According to PBEsol, La16MnPd31B32C16 (I-42m) has a cell volume V (Z = 2) of 2506 Å³ and a volume per atom of 13.05 Å³.

At the CHGNet 0.3.0 (machine-learned potential) level, double perovskite Ca₂NiWO₆ shows a cell volume V (Z = 2) of 238.9 Å³.

According to r²SCAN+D4, In₃NSb₂ (No. 71) has a cell volume V of 278.6 Å³, a number of atoms in the cell of 12 and a volume per atom of 23.22 Å³.

At the PBE level, Li₂ScTaS₄ (No. 10) shows a cell volume V (8 atoms) of 135.2 Å³.

At the r²SCAN+rVV10 level, Cd2ZnS3 (P63mc) shows a cell volume V of 276.8 Å³, a number of atoms in the cell of 12 and a volume per atom of 23.07 Å³.

According to r²SCAN+rVV10+SOC, ZnPb4Se2Te3 (I-4m2) has a cell volume V (Z = 2) of 781.5 Å³ and a volume per atom of 39.07 Å³.

According to PBEsol, BaAg₂GeS₂Te₂ (No. 5) has a cell volume V of 427.8 Å³, a number of atoms in the cell of 16 and a volume per atom of 26.74 Å³.

According to PET-OMAD-S (machine-learned potential), Si₂GeP₄ (No. 11) has a cell volume V of 303.7 Å³ and a number of atoms in the cell of 14.

At the r²SCAN level, LaZnSi (I41md) shows a cell volume V of 269.9 Å³ and a number of atoms in the cell of 12.

At the LDA level, AgZn (R-3m) shows a cell volume V (hexagonal axes) of 88.25 Å³ and a number of formula units Z of 3.

At the r²SCAN level, LuZr₂N₃ (No. 71) shows a cell volume V (Z = 2) of 148.9 Å³.

According to PET-OMAD-S (machine-learned potential), Li2AgP (Cmcm) has a cell volume V of 258.7 Å³ and a number of atoms in the cell of 16.

At the PBE level, Hf₂Ni (No. 140) shows a cell volume V (Z = 4) of 216.4 Å³.

At the r²SCAN level, MgSe (No. 194) shows a cell volume V of 98.44 Å³, a number of atoms in the cell of 4 and a volume per atom of 24.61 Å³.

According to r²SCAN+rVV10, TiMo₃S₅Se₃ (No. 156) has a cell volume V of 229.8 Å³, a number of formula units Z of 1 and a volume per atom of 19.15 Å³.

At the GFN1-xTB (tight binding) level, W₃MoS₈ (No. 187) shows a cell volume V of 205.7 Å³ and a number of formula units Z of 1.

At the PET-MAD-S 1.6 (machine-learned potential) level, Pb₂GeSi₉C₁₂ (No. 156) shows a cell volume V of 279.6 Å³ and a number of atoms in the cell of 24.

At the r²SCAN level, TaTcP (No. 62) shows a cell volume V of 172.0 Å³, a number of formula units Z of 4 and a volume per atom of 14.33 Å³.

According to r²SCAN, LiRuGa₂ (No. 225) has a cell volume V of 216.1 Å³, a number of formula units Z of 4 and a volume per atom of 13.51 Å³.

According to r²SCAN, ZrPdAuSn (No. 216) has a cell volume V (Z = 4) of 301.1 Å³.

At the MACE-MPA-0 (machine-learned potential) level, InAl₄PSb₄ (No. 160) shows a cell volume V (hexagonal axes, 30 atoms) of 866.7 Å³ and a volume per atom of 28.89 Å³.

At the r²SCAN level, cubic Rb2GeF6 (Fm-3m) shows a cell volume V (36 atoms) of 616.0 Å³.

At the r²SCAN level, Co₂Ni (No. 63) shows a cell volume V of 508.8 Å³ and a number of formula units Z of 16.

At the r²SCAN-L level, Cs5AgI4 (I4/mmm) shows a cell volume V (Z = 2) of 1149 Å³.